Computed values

| formula | space group | method | remark | energy of mixing from SrF2 and SrCl2 in the Fm-3m structure [meV/atom] |
|---|---|---|---|---|
| Sr<sub>2</sub>ClF<sub>3</sub> | Pn-3m, cubic | vdW-DF-C09 | doubtful: the cell and its end members may not have kept one structure | 201.3 |